Computed values

* Li6CrBr8 (I4/mmm): r²SCAN+U energy above hull (E_hull) 12 meV atom⁻¹, calculated density 3.68 g/cm3
* SrLaGe3 (Cmcm): r²SCAN electric field gradient (EFG) Vzz at strontium nuclei 2.27 ×10²¹ V/m², EFG asymmetry parameter η at the Sr site 0.48, abs(CQ) for Sr 16.7 MHz, highest NQR transition frequency for Sr 2.74 MHz, electric field gradient (EFG) Vzz at lanthanum nuclei -4.58 ×10²¹ V/m², EFG asymmetry parameter η at the La site 0.20
* Li3AgPu2S6 (C2/m): r²SCAN nearest-neighbour bond length d(Li–S) 2.60 angstrom, nearest-neighbour bond length d(Pu–S) 2.68 angstrom, nearest-neighbour bond length d(Ag–S) 2.79 angstrom
* K3Li2Ti2F11 (Immm): r²SCAN+U heat of formation -3.39 eV/atom